Calculated properties

monoclinic Ag3As11 (Cm, #8) by MACE-MPA-0 (machine-learned potential) -> lowest q = 0 optical phonon frequency ν_opt (minus sign if imaginary) 39.80 cm^-1
monoclinic Ag2PbBr4 (C2/m, #12), -0.75% biaxial strain in the (010) plane by r2SCAN meta-GGA (remark: doubtful: it relaxed to a cell whose proportions differ from the given one's by over 8%) -> lowest q = 0 optical phonon frequency ν_opt (minus sign if imaginary) 19.53 cm^-1
trigonal TiWNi2Zn2 (P-3m1, #164) by HSE06 hybrid DFT -> lowest q = 0 optical phonon frequency ν_opt (minus sign if imaginary) 102.2 cm^-1
orthorhombic Ca2IrRhN2 (Pmmm, #47) by PET-OMat-S (machine-learned potential) -> lowest q = 0 optical phonon frequency ν_opt (minus sign if imaginary) 77.61 cm^-1
tetragonal Cd5Cu (P4/mmm, #123) by r2SCAN meta-GGA -> lowest q = 0 optical phonon frequency ν_opt (minus sign if imaginary) 24.40 cm^-1
cubic Mg6SnO8 (Fm-3m, #225) by rigid-ion Morse (force field) -> lowest q = 0 optical phonon frequency ν_opt (minus sign if imaginary) 136.6 cm^-1
orthorhombic Ga3SbN2 (Cmc2_1, #36) by r2SCAN meta-GGA -> lowest q = 0 optical phonon frequency ν_opt (minus sign if imaginary) 85.54 cm^-1
LaSF (P4/nmm) by DFT (PBEsol) -> lowest q = 0 optical phonon frequency ν_opt (minus sign if imaginary) 89.89 cm^-1
LuNi4Al (F-43m) by PET-OMat-S (machine-learned potential) -> lowest q = 0 optical phonon frequency ν_opt (minus sign if imaginary) 95.91 cm^-1
rhombohedral InFeB2O6 (R-3, #148), -1% uniaxial strain along [11-20] by r2SCAN meta-GGA (remark: not the ground state) -> lowest q = 0 optical phonon frequency ν_opt (minus sign if imaginary) 176.5 cm^-1
Ba2CuSe3 (Immm) by MACE-MPA-0 (machine-learned potential) -> lowest q = 0 optical phonon frequency ν_opt (minus sign if imaginary) 32.14 cm^-1
triclinic In5SnSb3Te (P1, #1) by GAM -> lowest q = 0 optical phonon frequency ν_opt (minus sign if imaginary) 44.57 cm^-1